DFT results

r²SCAN+rVV10 predicts that HgIrBr6 in C2/m, monoclinic has an atomic volume of 29 Å³/atom. r²SCANh gives Ca3ZrSi2O9 in P21/c, monoclinic a calculated smallest direct gap of 6.25 eV.